Within DFT-r2SCAN, InB4O7 (Pmn2_1) is found to have a mean Bader basin volume (In) of 16.9 Å³, a mean Bader basin volume (B) of 1.2 Å³ and a mean Bader basin volume (O) of 11.4 Å³.

Within DFT-r2SCAN, GdIr2B2 (Fddd) is found to have a mean Bader basin volume (Gd) of 16.9 Å³, a mean Bader basin volume (Ir) of 19.8 Å³ and a mean Bader basin volume (B) of 8.5 Å³.

Gd4N2Se3 (C2/m) was studied in DFT-r2SCAN, where its mean Bader basin volume (Gd) equals 17.5 Å³, its mean Bader basin volume (N) equals 18.4 Å³ and its mean Bader basin volume (Se) equals 35.2 Å³.

Zr2Pd4GaAl intermetallic (P-3m1) was studied in DFT-r2SCAN, where its mean Bader basin volume (Zr) equals 14.1 Å³, its mean Bader basin volume (Pd) equals 21.2 Å³, its mean Bader basin volume (Ga) equals 14.8 Å³ and its mean Bader basin volume (Al) equals 8.6 Å³.

Within r2SCAN+rVV10, Tl3PO3S (P6_3) is found to have a mean Bader basin volume (Tl) of 32.3 Å³, a mean Bader basin volume (P) of 4.1 Å³, a mean Bader basin volume (O) of 15.5 Å³ and a mean Bader basin volume (S) of 26.0 Å³.

Within DFT-r2SCAN, Cr2HfCP (Cmcm) is found to have a mean Bader basin volume (Hf) of 12.7 Å³, a mean Bader basin volume (Cr) of 9.9 Å³, a mean Bader basin volume (C) of 12.9 Å³ and a mean Bader basin volume (P) of 16.8 Å³.

Ca3LaAg2 (Pmc21) was studied in DFT-r2SCAN, where its mean Bader basin volume (Ca) equals 17.9 Å³, its mean Bader basin volume (La) equals 31.9 Å³ and its mean Bader basin volume (Ag) equals 49.3 Å³.

BaTlPS4 (P2_1/m) was studied in r2SCAN+rVV10, where its mean Bader basin volume (Tl) equals 31.4 Å³, its mean Bader basin volume (Ba) equals 26.0 Å³, its mean Bader basin volume (P) equals 9.9 Å³ and its mean Bader basin volume (S) equals 29.8 Å³.

Pd8Sn2Bi intermetallic (C2/m) was studied in DFT-r2SCAN, where its mean Bader basin volume (Pd) equals 17.0 Å³, its mean Bader basin volume (Sn) equals 15.7 Å³ and its mean Bader basin volume (Bi) equals 19.9 Å³.

Within DFT-r2SCAN, Y3Pt4Al7 intermetallic (C2/m) is found to have a mean Bader basin volume (Y) of 15.0 Å³, a mean Bader basin volume (Pt) of 34.6 Å³ and a mean Bader basin volume (Al) of 10.2 Å³.

Sr2Al7Si (strontium aluminum silicide) (P-4m2) was studied in DFT-r2SCAN, where its mean Bader basin volume (Sr) equals 19.7 Å³, its mean Bader basin volume (Al) equals 21.6 Å³ and its mean Bader basin volume (Si) equals 29.7 Å³.

orthorhombic VPO4 (Cmcm) was studied in r2SCAN+U, where its mean Bader basin volume (V) equals 8.1 Å³, its mean Bader basin volume (P) equals 2.8 Å³ and its mean Bader basin volume (O) equals 13.4 Å³.